Calculated properties

r2SCAN+U gives Mn4Ta2O9 (space group P-3c1) (evaluated at temperature T = 600 K) a phonon thermal conductivity of 2.3 W/(m K), a kL (no isotope scattering) of 2.3 W/(m K), a lattice thermal conductivity at a grain size of 100 nm of 2.0 W/(m K), a lattice thermal diffusivity (D_lat) of 0.69 mm²/s, a constant-volume volumetric heat capacity ρc_v of 3.30 MJ/(m³ K) and a heat-capacity-weighted anharmonic phonon linewidth as a percentage of frequency of 6.9. r2SCAN meta-GGA predicts that Ca3AlAs3 (space group Pnma) (at 600 K) has a phonon thermal conductivity of 1.3 W/(m K), a kL (no isotope scattering) of 1.3 W/(m K), a lattice thermal conductivity at a grain size of 100 nm of 1.1 W/(m K), a lattice thermal diffusivity (D_lat) of 0.76 mm²/s, a constant-volume volumetric heat capacity ρc_v of 1.66 MJ/(m³ K) and a heat-capacity-weighted anharmonic phonon linewidth as a percentage of frequency of 3.1.